hexagonal Nb4B2SnTe (P-6m2) by GGA-PBEsol -> DOS within ~0.2 eV of E_F 0.420 states/eV per atom
tetragonal CoPt8 (I4/mmm), +1.5% biaxial strain in the (001) plane, other dimensions held by r²SCAN -> DOS within ~0.2 eV of E_F 1.060 states/eV per atom, spin polarization P close to the Fermi level -16.85 %, maximum local spin moment 2.370 μ_B, strain energy E_s 11.05 meV per atom, average in-plane stress (tensile positive) 7.552 GPa